Simulation summary

We ran r²SCAN on Cr$_2$As (space group P4/nmm) and found that its pressure coefficient of the highest-frequency mode is 4.5 cm-1/GPa, its mode gamma of the highest-energy phonon is 1.38, its lowest Grüneisen parameter among modes from 50 cm-1 upward is 1.0 and its bulk modulus is 82 GPa.
When ordered Hg$_{0.25}$Zn$_{0.75}$Se (space group Pmn2$_1$) is calculated with r2SCAN+rVV10, the pressure coefficient of the highest-frequency mode is 6.3 cm-1/GPa, the mode gamma of the highest-energy phonon is 1.78, the lowest Grüneisen parameter among modes from 50 cm-1 upward is -0.6 and the bulk modulus is 64 GPa.
We ran r²SCAN on LuBiO$_4$ (space group C2/c) and found that its pressure coefficient of the highest-frequency mode is 5.3 cm-1/GPa, its mode gamma of the highest-energy phonon is 1.20, its lowest Grüneisen parameter among modes from 50 cm-1 upward is -2.0 and its bulk modulus is 146 GPa.
When CaCuP2O7 (space group P21/c) is calculated with r²SCAN, the pressure coefficient of the highest-frequency mode is 5.6 cm-1/GPa, the mode gamma of the highest-energy phonon is 0.34, the lowest Grüneisen parameter among modes from 50 cm-1 upward is -0.5 and the bulk modulus is 72 GPa.